Computed values

Formula	Symmetry	Theory	Result
BaYAgSSe2	Cmcm	r2SCAN	unit-cell volume 625.8 Å³; number of formula units Z 4
GaAlP2	P3m1	PET-OMAD-S (machine-learned potential)	cell volume V 81.21 Å³; number of formula units Z 1
C<sub>15</sub>H<sub>10</sub>O<sub>2</sub>	P-1	r²SCAN+rVV10	cell volume 515.2 Å³; number of formula units Z 2
Zn<sub>15</sub>In<sub>2</sub>P<sub>12</sub>	F222	r2SCAN	cell volume 4505 Å³; number of atoms in the cell 232
BeAl<sub>2</sub>SnAs<sub>4</sub>	I-42m	r²SCAN+rVV10	unit-cell volume (16 atoms) 357.9 Å³
Li<sub>4</sub>(B<sub>12</sub>H<sub>12</sub>)Cl<sub>2</sub>	R-3	r²SCAN+rVV10	cell volume (hexagonal axes) 1899 Å³; number of formula units Z 6
In2B3P2Sb3	Imm2	AM05	unit cell volume (20 atoms) 421.9 Å³
rock-salt ZrN	Fm-3m	LAK	cell volume V (8 atoms) 99.04 Å³